ordered Ta0.2Nb0.8 (I4/m, no. 87) by HSE03 -> cell volume V 178.8 Å³, number of atoms in the cell 10
Pb2Sn2Se2STe (Amm2, no. 38) by r2SCAN+rVV10+SOC -> unit cell volume 448.6 Å³, number of formula units Z 2
TaNbNiSi2 (Cm, no. 8) by BEEF-vdW -> volume of the conventional unit cell (10 atoms) 142.8 Å³
hcp Au by EAM (force field) -> volume of the conventional unit cell (2 atoms) 33.66 Å³